Simulation summary

KNaMnI4 (P-4) | r2SCAN | total magnetic moment: 0.00 μB per formula unit
Na6Li4Cr5F24 (I4_1/a) | r2SCAN+U (remark: the magnetic order is undecided) | net moment: 16.00 μB/formula unit
CoPt2 (P-62m) | LDA (remark: another spin order may be lower) | magnetic moment per formula unit: 2.69 μB
LaCoGeH2 (P-6m2) | r2SCAN+rVV10 | total magnetic moment: 0.00 μB per formula unit